HSE run on In(TeO3)F (space group P21/c) finished: electronic permittivity = 3.59, refractive index = 1.89, birefringence = 0.195, reflectance below the gap = 0.095, electronic polarisability = 9.48 Å³ per formula unit
r²SCAN+rVV10 run on Rb5PdPoO2 (space group No. 123) finished: electron mass (in the ab plane) = 27 m_e